DFT results

Q: What does DFT-r2SCAN give for InPS4 (I-4, tetragonal)?
A: The rms displacement along one axis at 0 K (In) is 0.044 Å, the rms displacement along one axis at 0 K (P) is 0.049 Å and the rms displacement along one axis at 0 K (S) is 0.059 Å.

Task: estimate the DFT-r2SCAN result for PrEr3S6 (P21/m).
Answer: rms displacement along one axis at 0 K (Pr) 0.035 Å, rms displacement along one axis at 0 K (Er) 0.034 Å and rms displacement along one axis at 0 K (S) 0.050 Å

Task: estimate the r2SCAN+U result for Mg(VO)2(PO4)2 (P2_1/c, monoclinic).
Answer: rms displacement along one axis at 0 K (Mg) 0.051 Å, rms displacement along one axis at 0 K (V) 0.037 Å, rms displacement along one axis at 0 K (P) 0.038 Å and rms displacement along one axis at 0 K (O) 0.057 Å